Simulation summary

formula, symmetry, functional, result
Sc6SiC2I6, C2/m, r2SCAN+D3(BJ), volume of the conventional unit cell (30 atoms) 742.7 Å³; volume per atom 24.76 Å³
ordered In0.5Ga0.5As, P3m1, DFT (PBE), volume of the conventional unit cell (4 atoms) 106.8 Å³
Au3GaSi, Cmcm, DFT (r2SCAN), unit-cell volume 492.6 Å³; number of formula units Z 4; volume per atom 24.63 Å³
Au2O5Ru, Amm2, DFT (r2SCAN), volume of the conventional unit cell 2250 Å³; number of atoms in the cell 160; volume per atom 14.06 Å³